Computed values

crystal; space group; theory; cell volume V [Å³]; number of formula units Z
HfN; P6_3/mmc, No. 194; DFT (r2SCAN); 92.88; 4